DFT results

[DFT-r2SCAN] Sn3 Ti2 Zr3 (P63/mcm): shear modulus = 61.0 GPa, Young's modulus = 156 GPa, Poisson ratio = 0.28, density = 7.18 g/cm³, hydrostatic bulk modulus = 116 GPa, universal anisotropy index = 0.46
[DFT-r2SCAN] C3 Pa2 Y1 (I4/mmm): shear modulus = 85 GPa, Young's modulus = 219 GPa
[DFT-r2SCAN] Ir3 Ni1 (I4/mmm): shear modulus = 175 GPa, Young's modulus = 446 GPa, Poisson ratio = 0.27, density = 19.6 g/cm³, hydrostatic bulk modulus = 329 GPa, universal anisotropy index = 0.31
[DFT-r2SCAN] V-phase Nb4Ni4Si7: shear modulus = 119 GPa, Young's modulus = 301 GPa, Poisson ratio = 0.26, density = 6.80 g/cm³, hydrostatic bulk modulus = 211 GPa, universal anisotropy index = 0.06
[r²SCAN+rVV10] Pb1 S1 (P63/mmc): shear modulus = 27.7 GPa, Young's modulus = 71.8 GPa, Poisson ratio = 0.30, density = 7.49 g/cm³, hydrostatic bulk modulus = 57.7 GPa, universal anisotropy index = 0.70; vs experiment: Pb1 S1 (cubic, Fm-3m): density 7.61 g/cm³, bulk modulus 62 GPa (293 K, polycrystal average from single-crystal data); Pb1 S1 (galena, Fm-3m): shear modulus 31.9 GPa (298 K, Voigt-Reuss-Hill average), Young's modulus 83.3 GPa; Pb1 S1 (rock salt, Fm-3m): Poisson's ratio 0.28 (ultrasonic sound velocity)
[r²SCAN+U] CuCrW2O8 (C2/c): shear modulus = 69.6 GPa, Young's modulus = 184 GPa, Poisson ratio = 0.32, density = 7.85 g/cm³, hydrostatic bulk modulus = 168 GPa, universal anisotropy index = 0.19
[DFT-r2SCAN] Hf2 Ti1 (P63/mmc): shear modulus = 66 GPa, Young's modulus = 162 GPa
[r²SCAN+rVV10] Ag3 Nb1 Se4 (P-43m): shear modulus = 10.2 GPa, Young's modulus = 26.9 GPa, Poisson ratio = 0.32, density = 5.29 g/cm³, hydrostatic bulk modulus = 24.5 GPa, universal anisotropy index = 1.9
[DFT-r2SCAN] Ga4 Ni5 Zn1 (P4/mmm): shear modulus = 46.8 GPa, Young's modulus = 129 GPa, Poisson ratio = 0.38, density = 8.93 g/cm³, hydrostatic bulk modulus = 175 GPa, universal anisotropy index = 7.8
[DFT-r2SCAN] TiVIn2 (P4/mmm): shear modulus = 51.2 GPa, Young's modulus = 130 GPa, Poisson ratio = 0.27, density = 7.24 g/cm³, hydrostatic bulk modulus = 91.9 GPa, universal anisotropy index = 1.8
[r²SCAN+rVV10] HfSe3 (P21/m): shear modulus = 24 GPa, Young's modulus = 61 GPa
[DFT-r2SCAN] Sr2MgPt7P3 (I-4m2): shear modulus = 57.2 GPa, Young's modulus = 152 GPa, Poisson ratio = 0.33, density = 12.1 g/cm³, hydrostatic bulk modulus = 149 GPa, universal anisotropy index = 0.18
[DFT-r2SCAN] α-MnBi: shear modulus = 26 GPa, Young's modulus = 66 GPa
[r²SCAN+U] Ni1 O4 Te1 (P2/c): shear modulus = 85 GPa, Young's modulus = 218 GPa
[DFT-r2SCAN] Ge6 Mg5 Pr4 (Cmc21): shear modulus = 48.5 GPa, Young's modulus = 116 GPa, Poisson ratio = 0.20, density = 5.18 g/cm³, hydrostatic bulk modulus = 63.3 GPa, universal anisotropy index = 0.06
[DFT-r2SCAN] Cu1 Gd1 Pb1 (P63/mmc): shear modulus = 43.7 GPa, Young's modulus = 109 GPa, Poisson ratio = 0.25, density = 10.3 g/cm³, hydrostatic bulk modulus = 67.7 GPa, universal anisotropy index = 0.62